DFT results

GGA-PBEsol predicts that Pt6SbAsTe2 (space group R3m, No. 160) has a resistivity of a square wire of width 8 nm at 300 K, including spin-orbit coupling of 31.3 μΩ-cm.